First-principles data

| Compound | Symmetry | Method | Result |
|---|---|---|---|
| rock-salt aluminium phosphide | - | PET-OMAD-S (machine-learned potential) | unit-cell volume (8 atoms) 127.0 Å³ |
| monoclinic BaPdO3 | C2/m | GGA-PBEsol | unit-cell volume (20 atoms) 292.0 Å³ |
| orthorhombic Fe4O5 | Cmcm | r²SCAN | unit-cell volume 351.4 Å³; number of formula units Z 4 |
| monoclinic SrCaCdS3 | C2/c | r²SCAN | unit-cell volume (Z = 4) 567.5 Å³ |
| trigonal ZrMoS3Te | P3m1 | rev-vdW-DF2 | unit-cell volume (6 atoms) 129.8 Å³ |
| monoclinic Y4Ni3RuGa | Cm | MACE-MPA-0 (machine-learned potential) | unit-cell volume (18 atoms) 360.4 Å³ |
| rhombohedral Nb2PtAl3 | R-3m | MACE-MPA-0 (machine-learned potential) | unit-cell volume (hexagonal axes) 282.9 Å³; number of formula units Z 3 |
| orthorhombic IrRhIn2 | Pmmm | r2SCAN+SOC | unit-cell volume (Z = 1) 66.46 Å³ |
| rhombohedral GeSe | R3m | GGA-PBE | unit-cell volume (hexagonal axes, Z = 3) 142.9 Å³ |
| orthorhombic NdCr2B6 | Immm | r²SCAN | unit-cell volume (Z = 2) 171.4 Å³ |
| tetragonal Cs2NaInI6 | P4/mmm | GGA-PBEsol | unit-cell volume 434.8 Å³; number of atoms in the cell 10 |
| tetragonal Ti5AgIn4 | P4/mmm | PET-OMat-S (machine-learned potential) | unit-cell volume (10 atoms) 188.5 Å³ |
| tetragonal Rb2TlAlCl6 | P4/mmm | r²SCAN | unit-cell volume (Z = 1) 317.9 Å³ |
| monoclinic Mg2Si2As3P | C2 | HSEsol | unit-cell volume 357.0 Å³; number of formula units Z 2 |
| beta-In2Se3 | R-3m | vdW-DF-C09 | unit-cell volume (hexagonal axes, Z = 3) 377.8 Å³; volume per atom 25.18 Å³ |
| monoclinic Pd5Se4 | P2_1/c | r²SCAN | unit-cell volume (18 atoms) 338.6 Å³ |
| Rb2InI3F2 | P4/mmm | r2SCAN+rVV10 | unit-cell volume (8 atoms) 258.4 Å³ |
| trigonal K2Pa(PO4)2 | P-3 | r²SCAN | unit-cell volume (13 atoms) 224.6 Å³ |
| tetragonal In2GaAlP4 | I-4 | GGA-PBEsol | unit-cell volume 362.3 Å³; number of atoms in the cell 16 |
| trigonal Fe3PtNi2 | P3m1 | SevenNet-l3i5 (machine-learned potential) | unit-cell volume (6 atoms) 69.17 Å³ |
| monoclinic K2BiSbTe4 | C2/m | PET-OMat-S (machine-learned potential) | unit-cell volume 597.4 Å³; number of formula units Z 2 |
| orthorhombic barium chloride | Pnma | AM05 | unit-cell volume 351.9 Å³; number of formula units Z 4 |
| Y4BeBr5 | C2/m | r²SCAN | unit-cell volume (20 atoms) 571.6 Å³; volume per atom 28.58 Å³ |
| rhombohedral Cd2AsCl | R3m | PBE+D3(BJ) | unit-cell volume (hexagonal axes, Z = 3) 350.6 Å³ |